Calculated properties

compound, symmetry, method, remark, result
monoclinic HfTiSi2, P21/m, PBEsol, -, unit cell volume 126.0 Å³; number of formula units Z 2; volume per atom 15.76 Å³
orthorhombic CuNCO, Cmcm, vdW-DF2, doubtful: it relaxed to a cell whose proportions differ from the given one's by over 8%, volume of the conventional unit cell 236.0 Å³; number of atoms in the cell 16